* rhombohedral silver indium selenide (space group R$\bar{3}$m): r2SCAN meta-GGA (remark: may be too low, without LO-TO splitting) frequency of the highest phonon mode 202 cm^-1
* Ga2SbS4 (space group I4/m): r2SCAN meta-GGA (remark: without LO-TO splitting) highest Γ-point phonon frequency 394 cm^-1
* trigonal Pr$_2$O$_3$(0001) on top of tetragonal HgCdTe$_2$(001) [zincblende (100)]: r2SCAN+rVV10 with HSE06 band edges (remark: 4f levels left out) VBO (film − the substrate) -1.98 eV, CBO (film − the substrate) 2.78 eV
* Zr3Co2Ru (space group Cmmm): r2SCAN meta-GGA EFG V$_{zz}$ (Co) -0.26 ×10²¹ V/m², η of the EFG at Co 0.09, Co quadrupolar coupling magnitude 2.62 MHz, highest Co NQR frequency 0.560 MHz, EFG V$_{zz}$ (Ru) -1.35 ×10²¹ V/m², η of the EFG at Ru 0.83
* rhombohedral sodium hexachlorotitanate (space group R$\bar{3}$): r2SCAN+rVV10 shifted to the HSE06 gap direct absorption edge (α = 1 μm⁻¹) 3.51 eV, calculated absorption onset energy minus bandgap 0.03 eV, direct absorption edge (α = 10 μm⁻¹) 3.68 eV, optical absorption coefficient for vertical transitions at a wavelength of 589 nm 0.00 per μm, theoretical maximum power conversion efficiency of a 0.5 μm thick solar cell from direct absorption 1.2 %
* tetragonal lithium hexafluorostannate (space group P4$_2$/mnm), at 300 kelvin: r2SCAN meta-GGA frequency at 50% cumulative lattice thermal conductivity 66 cm^-1, frequency at 90% cumulative lattice thermal conductivity 214 cm^-1
* tetragonal BiOCl(001) deposited on rhombohedral KLuS$_2$(0001): r2SCAN+rVV10 interfacial work of separation 0.352 J/m^2, shortest interatomic distance across the interface 3.19 Å, interface dipole barrier 2.96 eV
* rhombohedral Sr$_4$RhAg$_3$ (space group R$\bar{3}$m): optB86b-vdW (remark: doubtful: it includes the strain energy of another functional's geometry) formation energy per atom -0.26 eV/atom
* monoclinic Ca$_2$GaRhO$_6$ (space group P2$_1$/c): r2SCAN meta-GGA magnetisation μ$_{0M}$ 0.21 T, spin polarization at E$_F$ -100 %
* tetragonal Ba$_5$Gd$_8$Co$_4$O$_{21}$ (space group I4/m): r2SCAN+U formation energy relative to the convex hull 0.0 meV atom⁻¹, calculated density 7.51 g/cm3
* orthorhombic Ca$_8$Pd$_3$Au$_2$ (space group Cmmm): r2SCAN meta-GGA imaginary part of the interband dielectric function at 3 eV 2.8, imaginary part of the interband dielectric function at 5 eV 3.7
* triclinic LiIn(IO$_3$)$_4$ (space group P$\bar{1}$), electrons: r2SCAN+SOC (PF/τ)_max (300 K) 7.0 ×10¹⁰ W/(m K² s), (PF/τ)_max (600 K) 14 ×10¹⁰ W/(m K² s), (PF/τ)_max (900 K) 18 ×10¹⁰ W/(m K² s)
* Na3Y2AcS6 (space group C2/m): r2SCAN meta-GGA mean atoms-in-molecules (AIM) basin volume for Na 9.7 Å^3, mean atoms-in-molecules (AIM) basin volume for Y 14.6 Å^3, mean atoms-in-molecules (AIM) basin volume for Ac 24.1 Å^3, mean atoms-in-molecules (AIM) basin volume for S 34.9 Å^3
* trigonal MgI$_2$(0001) on top of cubic BN(110): r2SCAN+rVV10 with HSE06 band edges VBO (film − the substrate) 1.09 eV, CBO (film − the substrate) -0.56 eV
* vacancy-ordered double perovskite cesium titanium bromide: r2SCAN meta-GGA frequency of the lowest Γ-point optical mode (negative values denote imaginary frequencies) 39.48 cm^-1, direction-averaged lattice contribution to the thermal conductivity at room temperature 0.411 W/(m·K), isotopically pure lattice thermal conductivity κ$_{pure}$ at room temperature, averaged over x, y and z 0.418 W/(m·K)
* tetragonal lanthanum oxytelluride (space group I4/mmm): HSE06 hybrid DFT calculated smallest direct band-gap energy E$_g$,dir 3.06 eV
* orthorhombic Pt$_2$CuZn (space group Cmmm): r2SCAN meta-GGA modulus of elasticity in shear 67.0 GPa, Young's modulus E 181 GPa, Poisson's ratio σ 0.35, calculated density 15.6 g/cm3, bulk modulus (K) 205 GPa, universal anisotropic index 1.6
* Ba3In2As4 (space group C2/c): r2SCAN+rVV10 F$_{vib}$ including zero-point energy at 50 K 20 meV atom⁻¹, F$_{vib}$ including zero-point energy at 100 K 13 meV atom⁻¹, F$_{vib}$ including zero-point energy at 200 K -15 meV atom⁻¹, F$_{vib}$ including zero-point energy at 298 K -55 meV atom⁻¹, F$_{vib}$ including zero-point energy at 600 K -221 meV atom⁻¹, F$_{vib}$ including zero-point energy at 1000 K -501 meV atom⁻¹
* monoclinic Ni$_2$Pd$_5$Te (space group C2/m): r2SCAN meta-GGA formation energy per atom -0.11 eV/atom
* CaYNi10 (space group Pmmm): r2SCAN+SOC MAE density 0.58 MJ/m³, MCA energy 0.058 meV per magnetic atom, anisotropy field 4.8 T, dimensionless magnetic hardness (κ) 2.82, theoretical limit of the magnetic energy product (BH)_max 18 kJ/m³, net spin magnetization 0.30 T
* orthorhombic Sr$_4$V$_2$O$_4$(Se$_2$O$_5$)(SeO$_3$)$_4$ (space group Fdd2): r2SCAN meta-GGA hydrostatic pressure coefficient of the energy gap -17.1 meV/GPa, calculated bandgap volume deformation potential α$_V$ 0.52 eV, calculated dE_g^dir/d ln V 0.31 eV, bulk modulus (K) 30.3 GPa
* Sr2ZrGeO6 (space group Fm-3m), holes: HSE06+SOC 300 K Seebeck coefficient when doped to 1e+18 carriers per cubic centimeter 712 μV K⁻¹, 300 K Seebeck coefficient when doped to 1e+19 carriers per cubic centimeter 514 μV K⁻¹, 300 K Seebeck coefficient when doped to 1e+20 carriers per cubic centimeter 320 μV K⁻¹, 300 K Seebeck coefficient when doped to 1e+21 carriers per cubic centimeter 144 μV K⁻¹
* B2 NiMn (space group Pm$\bar{3}$m), -1.6% uniaxial strain parallel to [110]: HSEsol (remark: without LO-TO splitting) highest Γ-point phonon frequency 277 cm^-1
* PbCu2CdSeS3 (space group Cm): r2SCAN meta-GGA (remark: without scattering by electrons; metallic, and in good metals electrons carry most of the heat; the lattice part leaves out scattering by electrons, so may be too high) aa component of the lattice thermal conductivity tensor at room temperature (BTE with r2SCAN force constants) 5.31 W/(m·K), b-axis lattice thermal conductivity at room temperature from the Boltzmann transport equation with r2SCAN 4.67 W/(m·K), κ$_L$ along c at room temperature (r2SCAN-BTE) 4.24 W/(m·K), average LTC at room temperature excluding isotope scattering, from r2SCAN Boltzmann transport calculations 4.54 W/(m·K), r2SCAN Boltzmann-transport lattice thermal conductivity κ$_l$ along the best-conducting direction at room temperature 5.31 W/(m·K)
* P63/mmc Ti2AlN(0001) on Pm-3m TbZn(111): r2SCAN+rVV10 interfacial work of separation 3.49 J/m^2, shortest interatomic distance across the interface 2.69 Å, contact potential difference V$_{CPD}$ 1.08 eV
* monoclinic Ga$_2$Al$_2$GeO$_8$ (space group C2/m): r2SCAN meta-GGA ΔE(VB1–VB2) 0.24 eV
* cubic Li$_7$MgCu$_4$Ge$_3$Si (space group P$\bar{4}$3m): r2SCAN+rVV10 formation energy per atom -0.30 eV/atom
* MgNiO2 (space group P4/mmm), at 600 K: r2SCAN+U lattice thermal conductivity along the a axis within a single 100 nm grain 12 W/(m·K), lattice contribution to the thermal conductivity along b within one grain of size 100 nm 12 W/(m·K), lattice contribution to the thermal conductivity along c within one grain of size 100 nm 8.8 W/(m·K)
* trigonal Sr$_3$Al$_2$HfO$_9$ (space group P$\bar{3}$m1): r2SCAN meta-GGA imaginary part of the interband dielectric function at 3 eV 0.34, imaginary part of the interband dielectric function at 5 eV 0.01
* orthorhombic YThPd$_2$ (space group Amm2): r2SCAN meta-GGA EFG V$_{zz}$ (Y) -1.71 ×10²¹ V/m², η of the EFG at Y 0.22, EFG V$_{zz}$ (Th) -11.6 ×10²¹ V/m², η of the EFG at Th 0.76, Th quadrupolar coupling magnitude 872 MHz, highest Th NQR frequency 240 MHz
* tetragonal CuAl$_3$As$_2$Se$_2$ (space group P$\bar{4}$m2), electrons: HSE06+SOC maximum PF/τ at 900 K with a Seebeck coefficient of at least 100 μV/K in magnitude 50 ×10¹⁰ W/(m K² s)
* tetragonal CuGaSiSe$_4$ (space group I$\bar{4}$), electrons: r2SCAN+SOC 600 K Seebeck coefficient when doped to 1e+18 carriers per cubic centimeter -457 μV K⁻¹, 600 K Seebeck coefficient when doped to 1e+19 carriers per cubic centimeter -273 μV K⁻¹, 600 K Seebeck coefficient when doped to 1e+20 carriers per cubic centimeter -146 μV K⁻¹, 600 K Seebeck coefficient when doped to 1e+21 carriers per cubic centimeter -71 μV K⁻¹